At the r2SCAN+rVV10 level, Na4MgBr6 (Cc) shows a unit-cell volume (44 atoms) of 1347 Å³ and a volume per atom of 30.62 Å³.